First-principles data

r2SCAN meta-GGA gives Ti2MnFe3 in R-3m an E above hull of 0.0 meV atom⁻¹, a cohesive energy of 4.63 eV per atom, a density of states at the Fermi energy of 0.41 per eV per atom, an unrenormalized Sommerfeld coefficient γ<sub>0</sub> of 5.76 mJ/(mol K²) and a mass density of 6.55 g cm⁻³.
r2SCAN meta-GGA gives CaIrPtSi<sub>2</sub> in I-4m2 an E above hull of 56 meV atom⁻¹, a cohesive energy of 5.82 eV per atom, a density of states at the Fermi energy of 0.33 per eV per atom, an unrenormalized Sommerfeld coefficient γ<sub>0</sub> of 3.90 mJ/(mol K²), a mass density of 9.58 g cm⁻³ and a ΔE<sub>f</sub> with SOC of -0.959 eV per atom.
r2SCAN meta-GGA gives Mg<sub>2</sub>Hf<sub>2</sub>Rh<sub>3</sub> in R-3m an E above hull of 60 meV atom⁻¹, a cohesive energy of 5.37 eV per atom, a density of states at the Fermi energy of 0.52 per eV per atom, an unrenormalized Sommerfeld coefficient γ<sub>0</sub> of 8.61 mJ/(mol K²), a mass density of 9.36 g cm⁻³ and a ΔE<sub>f</sub> with SOC of -0.729 eV per atom.
r2SCAN meta-GGA gives Ca<sub>2</sub>AgAu<sub>3</sub>Al<sub>4</sub> in P-4m2 an E above hull of 16 meV atom⁻¹, a cohesive energy of 3.77 eV per atom, a density of states at the Fermi energy of 0.42 per eV per atom, an unrenormalized Sommerfeld coefficient γ<sub>0</sub> of 9.9 mJ/(mol K²), a mass density of 7.31 g cm⁻³ and a ΔE<sub>f</sub> with SOC of -0.627 eV per atom.